DFT results

| Compound | Symmetry | Case | Theory | Remark | Result |
|---|---|---|---|---|---|
| Sn2Au2La3 | C2/m, no. 12 | - | r2SCAN meta-GGA | - | stiffness coefficient c44 37.6 GPa; stiffness coefficient c55 25.4 GPa; stiffness coefficient c66 23.5 GPa; stiffness coefficient c15 1.6 GPa; stiffness coefficient c25 6.7 GPa; stiffness coefficient c35 14.2 GPa |
| Cu2AgSbSe4 | I-42m, no. 121 | - | r2SCAN meta-GGA | - | ΔEf -0.21 eV per atom |
| AgS2TaO7 | Cmcm, no. 63 | - | rev-vdW-DF2 | doubtful | conduction-band effective mass 2.15 m0 |
| Sn2AuMgSr | I-4m2, no. 119 | - | r2SCAN meta-GGA | - | D(EF) 0.22 per eV per atom |
| Ag2SrBaTe2F2 | P4mm, no. 99 | I-on-Te substitution (ITe), Wyckoff position 1a at (0, 0, 0.81), chemical potentials most favourable to the defect | r²SCAN with HSE06 band edges | further charges may be stable | formation energy at the VBM for charge state -1 4.09 eV |
| IrRhCr | I4mm, no. 107 | - | r2SCAN meta-GGA | - | unscreened free-carrier plasma energy ħω_p 5.11 eV; plasmonic quality factor −ε1/ε2 at 633 nm 0.33; fraction of incident sunlight absorbed by an opaque specimen 28 %; T_lum (film thickness 10 nm) 11 %; absorptive part ε2 of the interband dielectric function averaged from 800 to 2500 nm 74 |
| glassy Si53C30N7H10 (density 2.502 g/cm³) | - | - | r²SCAN+rVV10 | a learned potential made the glass | specific heat capacity in the harmonic approximation at 100 K 0.199 J g⁻¹ K⁻¹; specific heat capacity in the harmonic approximation at 150 K 0.374 J g⁻¹ K⁻¹; specific heat capacity in the harmonic approximation at 200 K 0.531 J g⁻¹ K⁻¹; specific heat capacity in the harmonic approximation at 250 K 0.663 J g⁻¹ K⁻¹; specific heat capacity in the harmonic approximation at room temperature 0.770 J g⁻¹ K⁻¹; specific heat capacity in the harmonic approximation at 400 K 0.920 J g⁻¹ K⁻¹ |
| SnZn2Rh4Co | P4/mmm, no. 123 | - | r2SCAN meta-GGA | - | Vzz(Sn) 0.64 ×10²¹ V/m²; ηQ(Sn) 0.00 |
| CoBiBa2O5 | Cmc2_1, no. 36 | - | HSE06 hybrid DFT | - | largest unsigned sphere-projected magnetic moment among cobalt sites 2.83 Bohr magnetons; largest unsigned sphere-projected magnetic moment among oxygen sites 0.26 Bohr magnetons |
| InBi3Te6 | R3m, no. 160 | - | r²SCAN+rVV10 | - | cell volume per atom 34.0 A^3/atom |
| CoPrSb2 | P4/nmm, no. 129 | - | r2SCAN meta-GGA | - | shortest Co–Sb distance 2.55 Å; nearest-neighbour Sb–Sb distance 3.11 Å; shortest Pr–Co distance 3.25 Å |
| CsCl-type FeSi | - | - | revTPSS | - | cell volume per atom 10.2 A^3/atom |
| AlPtPdBa | R3m, no. 160 | - | r2SCAN meta-GGA | - | DOS(EF) (with SOC) 0.41 per eV per atom |
| BaCaGa4O8 | Imm2 | O vacancy, site 4d at 0 0.33 0.08 | r²SCAN with HSE06 band edges | further charges may be stable | emission bandwidth at room temperature for electron capture by a center of charge +1 0.71 eV |
| ZnTe | F-43m | Cl on Te's site next to a vacancy of Te | r2SCAN meta-GGA | the host may rearrange around Cl_Te–v_Te(+1); Cl_Te–v_Te(0) can rearrange into a lower defect; the host may rearrange around Cl_Te–v_Te(0) | metastable donor level (+/0) above Ev 1.38 eV |
| Fe2Sr2OS2Cl2 | I4/mmm, no. 139 | uniaxial strain ∥ [001]: +2% | DFT (PBEsol) | - | lowest optical-branch frequency at the BZ center (negative for an imaginary mode) -54.08 cm^-1 |
| BiYLa2Te2 | C2, no. 5 | - | BEEF-vdW | - | cell volume per atom 34.0 A^3/atom |
| FrLiSe | P4/nmm | - | r²SCAN+rVV10 | - | ΔEf -1.35 eV per atom |
| NbAgCs2S4 | Fddd, no. 70 | - | an optimally tuned hybrid (PBE-based) | - | optimally tuned short-range exact-exchange fraction 26.4 %; spread of the Wannier function used for tuning 2.58 Å² |
| La4Ti3O12 (10-14) covered by ZnO (11-20) | - | - | r²SCAN+rVV10 | - | ideal work of separation (W_sep) 1.50 J m⁻²; shortest nearest-neighbour distance across the interface 1.96 Å; interfacial dipole energy 1.24 eV |
| Li6HoB3O9 | P2_1/c, no. 14 | - | r²SCAN shifted to the HSE06 gap | 4f levels left out | photon energy at which the direct absorption coefficient reaches 1 μm⁻¹ 7.33 eV; computed excess of the optical onset over the energy gap 0.74 eV; photon energy at which the direct absorption coefficient reaches 10 μm⁻¹ 8.18 eV; α at 589 nm (direct transitions only) 0.00 per μm; theoretical maximum power conversion efficiency of a 0.5 μm thick solar cell from direct absorption 0.0 % |
| NbLa2MgO6 | R-3, no. 148 | - | mBEEF | doubtful: it includes the strain energy of another functional's geometry | ΔEf -3.32 eV per atom |
| TiZr3Pb4O12 | Pm, no. 6 | - | r2SCAN meta-GGA | signs depend on the cell's orientation | r33 (ionic) 14.6 pm/V; r62 (ionic) -9.99 pm/V; r21 (ionic) -5.98 pm/V; r53 (ionic) -5.98 pm/V; r11 (ionic) -5.11 pm/V; r42 (ionic) 3.16 pm/V |
| YZrIr2Al | I-4m2 | -1.2% uniaxial strain along [001] | PET-OMat-S (machine-learned potential) | - | lowest optical-branch frequency at the BZ center (negative for an imaginary mode) 85.03 cm^-1 |
| triclinic WCuO4 | - | - | PBE0 | - | computed direct gap Eg^dir 4.44 eV |
| V2B2C | R-3m | - | r²SCAN with the coupling to phonons | - | r2SCAN Sommerfeld coefficient 13.29 mJ/(mol K²) |
| Bi3O4Cl | P4/mmm, no. 123 | - | r2SCAN meta-GGA | without LO-TO splitting | top zone-centre optical mode 510 cm^-1 |
| P2Se | P21/m | - | r²SCAN+rVV10 | - | stiffness coefficient c44 23.3 GPa; stiffness coefficient c55 13.6 GPa; stiffness coefficient c66 44.5 GPa; stiffness coefficient c15 -3.5 GPa; stiffness coefficient c25 -2.7 GPa; stiffness coefficient c35 -0.2 GPa |
| TiCuLi2O4 | C2/m, no. 12 | - | a learned potential, harmonic, on a structure that the potential relaxed and DFT didn't | - | wavenumber of the lowest-lying q = 0 optical phonon computed with an ML potential (negative for an unstable mode) -36 cm^-1; highest Γ-point phonon frequency without LO-TO splitting (machine-learning potential) 654 cm^-1; lowest phonon frequency at cell-doubling wavevectors from a machine-learning potential (negative if imaginary) -36 cm^-1; most negative phonon frequency (MLIP, 0 if no imaginary modes) -36 cm^-1; phonon ω_max (MLIP) 766 cm^-1 |
| 2H-WSe2 | - | selenium divacancy (VSe–VSe) | HSE06 hybrid DFT | - | μ_spin(q = 0) 0 Bohr magnetons; μ_spin(q = -1) 1 Bohr magnetons |
| Na2SbBr5 | C2 | - | r2SCAN meta-GGA | - | ε∞ (r2SCAN) 4.12 |
| NaCoNiAs2 | I-4m2 | - | r2SCAN meta-GGA | - | net magnetic moment μ 0.00 μB per atom |